Calculated properties

spinel magnesium orthosilicate, biaxially strained by -1% in the (001) plane by PBEsol → energy relative to the unstrained structure 2.329 meV atom⁻¹, mean in-plane stress (negative in compression) -3.752 GPa
Ruddlesden-Popper Sr3Cr2O7 in I4/mmm by r2SCAN+U → volume 12 Å^3/atom